Simulation summary

With r²SCAN, we obtain for Ru₃Al₂Si₃ (P-1) a number of electrons in occupied 4d states per Ru atom of 7.6, an occupied Ru 4d band center relative to the valence band maximum of -3.54 eV, a number of electrons in occupied 3p states per Al atom of 2.0, an occupied Al 3p band center relative to the valence band maximum of -4.83 eV, a number of electrons in occupied 3p states per Si atom of 2.6 and an occupied Si 3p band center relative to the valence band maximum of -4.89 eV.
With r2SCAN+rVV10, we obtain for Cs₄PaNp₃S₁₂ (Im-3m) a number of electrons in occupied 5p states per Cs atom of 6.0, an occupied Cs 5p band center relative to the Fermi level of -7.48 eV, a number of electrons in occupied 6d states per Pa atom of 2.8, a number of electrons in occupied 5f states per Pa atom of 1.7, an occupied Pa 5f band center relative to the Fermi level of -1.74 eV and a number of electrons in occupied 6d states per Np atom of 2.6.